Ca3TeS2 [P-3m1, #164], evaluated at temperature T = 600 K | r2SCAN+rVV10 | lattice thermal conductivity (a) 3.4 W/(m K) | lattice thermal conductivity (b) 3.4 W/(m K) | lattice thermal conductivity (c) 2.7 W/(m K)
monoclinic Y2O3, evaluated at temperature T = 600 K | r2SCAN | lattice thermal conductivity 2.5 W/(m K) | isotopically pure lattice thermal conductivity 2.5 W/(m K) | lattice thermal conductivity in 100 nm grains 2.1 W/(m K) | lattice thermal diffusivity 0.87 mm²/s | isochoric heat capacity 2.85 MJ/(m³ K) | heat capacity weighted anharmonic linewidth percent of frequency 8.0